Computed values

Formula	Space group	Case	Theory	Remark	Result
ZrV3C4	Pmmm, orthorhombic	-	GGA-PBEsol	-	volume per atom 9.8 Å³/atom
HgZnSn2Sb4	I-4	-	r2SCAN+rVV10, with independent particles	-	extinction coefficient k of the film at 193 nm 2.05; thin-film refractive index (n) at λ = 193 nm 0.85; thickness for OD 3 at 193 nm 56 nm
K2Cu3Ge5O14	P-1, triclinic	-	PBEsol+DMFT at 600 K	-	relative DMFT spectral weight of the magnetic ions at the poorer gap edge (taken as 0 for no gap or a gap set by a wide band) 53 %
BiNiCrO5	P-1, triclinic	-	r2SCAN+U	-	net magnetization 0.12 μ_B/atom
β-silicon nitride	-	interstitial Mn (Mn_i)	DD-RSH-CAM	further charges may be stable	ZPL (h⁺ capture at q = +1) 4.50 eV; Franck-Condon shift d_FC for capture of a hole by a center of charge +1 0.62 eV; average phonon energy for hole capture in charge state +1 92 meV; Huang–Rhys factor S (lower bound, hole capture, q = +1) 6.7; classical barrier height E_b for nonradiative h⁺ capture at q = +1 6.08 eV; luminescence band maximum for radiative capture of a hole by the defect with charge +1 3.88 eV
CdZn3S2Se2	Pm, monoclinic	-	PET-MAD-S 1.6 (machine-learned potential)	-	volume per atom 22.5 Å³/atom
BaSrAg2Se2F2	P4mm, tetragonal	-	r2SCAN + SOC	-	Seebeck coefficient at zero doping and 900 K with 1/τ(E) ∝ DOS(E) -844 μV/K
YPdAs2	I4/mmm, tetragonal	-	r2SCAN meta-GGA	-	hyperbolic window width 0.00 eV; average interband dielectric loss factor ε″ over the 800–2500 nm band 41